Simulation summary

crystal & space group & theory & remark & result \\
\hline
tetragonal SnCdO2 & P4mm, tetragonal & rVV10 & - & volume of the unit cell 71.73 Å³; number of formula units Z 1; volume per atom 17.93 Å³ \\
monoclinic PtNiS4 & P2/m, monoclinic & vdW-DF-cx & doubtful: it relaxed to a cell whose proportions differ from the given one's by over 8% & unit cell volume (6 atoms) 96.42 Å³ \\